CrInMnO4 (Imma) was studied in r²SCAN+U, where its bulk over shear modulus equals 2.67, its longitudinal sound speed equals 6.55 km/s, its transverse sound speed equals 3.28 km/s, its mean sound speed equals 3.68 km/s, its Debye temperature equals 478 K and its minimum lattice thermal conductivity equals 1.4 W/(m K). FeCo2Ge4 (C2/m) was studied in r2SCAN, where its bulk over shear modulus equals 1.52, its longitudinal sound speed equals 5.57 km/s, its transverse sound speed equals 3.30 km/s, its mean sound speed equals 3.65 km/s, its Debye temperature equals 446 K and its minimum lattice thermal conductivity equals 1.1 W/(m K). Bi2PdNi (P-3m1) was studied in r2SCAN (remark: metallic, and in good metals electrons carry most of the heat), where its bulk over shear modulus equals 3.19, its longitudinal sound speed equals 3.51 km/s, its transverse sound speed equals 1.65 km/s, its mean sound speed equals 1.85 km/s, its Debye temperature equals 200 K and its minimum lattice thermal conductivity equals 0.50 W/(m K). Within r²SCAN+rVV10, Sr8AsN4 (C2/m) (remark: metallic, and in good metals electrons carry most of the heat) is found to have a bulk over shear modulus of 2.18, a longitudinal sound speed of 3.88 km/s, a transverse sound speed of 2.07 km/s, a mean sound speed of 2.31 km/s, a Debye temperature of 225 K and a minimum lattice thermal conductivity of 0.48 W/(m K). Within r²SCAN+rVV10, Sn3Bi2S6 (C2/m) is found to have a bulk over shear modulus of 1.76, a longitudinal sound speed of 3.40 km/s, a transverse sound speed of 1.93 km/s, a mean sound speed of 2.15 km/s, a Debye temperature of 218 K and a minimum lattice thermal conductivity of 0.47 W/(m K). Within r2SCAN, h-BN-type ZnO is found to have a bulk over shear modulus of 3.45, a longitudinal sound speed of 5.99 km/s, a transverse sound speed of 2.74 km/s, a mean sound speed of 3.09 km/s, a Debye temperature of 409 K and a minimum lattice thermal conductivity of 1.3 W/(m K). Experiment gives ZnO (P63mc) a longitudinal speed of sound of 6.4 km/s (300 K) and a transverse speed of sound of 2.86 km/s (298 K). Experiment gives ZnO (wurtzite, P63mc) a Debye temperature of 416 K (calorimetric, low-temperature limit). Within r2SCAN, Li6NBr3 (Ibca) is found to have a bulk over shear modulus of 1.84, a longitudinal sound speed of 4.08 km/s, a transverse sound speed of 2.29 km/s, a mean sound speed of 2.55 km/s, a Debye temperature of 287 K and a minimum lattice thermal conductivity of 0.69 W/(m K). Sn3CrV12 (Pmmm) was studied in r2SCAN (remark: metallic, and in good metals electrons carry most of the heat), where its bulk over shear modulus equals 1.90, its longitudinal sound speed equals 5.50 km/s, its transverse sound speed equals 3.06 km/s, its mean sound speed equals 3.41 km/s, its Debye temperature equals 414 K and its minimum lattice thermal conductivity equals 1.1 W/(m K). Within r2SCAN, Ga7PdLa2 (P4mm) (remark: metallic, and in good metals electrons carry most of the heat) is found to have a bulk over shear modulus of 2.23, a longitudinal sound speed of 4.27 km/s, a transverse sound speed of 2.26 km/s, a mean sound speed of 2.53 km/s, a Debye temperature of 277 K and a minimum lattice thermal conductivity of 0.66 W/(m K). SrY2In3 (P4/mmm) was studied in r2SCAN (remark: metallic, and in good metals electrons carry most of the heat), where its bulk over shear modulus equals 2.30, its longitudinal sound speed equals 3.57 km/s, its transverse sound speed equals 1.87 km/s, its mean sound speed equals 2.10 km/s, its Debye temperature equals 204 K and its minimum lattice thermal conductivity equals 0.44 W/(m K). Within r2SCAN, Mg3Sr2Ba3 (Immm) (remark: metallic, and in good metals electrons carry most of the heat) is found to have a bulk over shear modulus of 1.46, a longitudinal sound speed of 3.06 km/s, a transverse sound speed of 1.83 km/s, a mean sound speed of 2.03 km/s, a Debye temperature of 168 K and a minimum lattice thermal conductivity of 0.29 W/(m K). tetragonal CoLa2O4 (I4/mmm) was studied in r²SCAN+U, where its bulk over shear modulus equals 2.14, its longitudinal sound speed equals 5.99 km/s, its transverse sound speed equals 3.22 km/s, its mean sound speed equals 3.59 km/s, its Debye temperature equals 447 K and its minimum lattice thermal conductivity equals 1.2 W/(m K).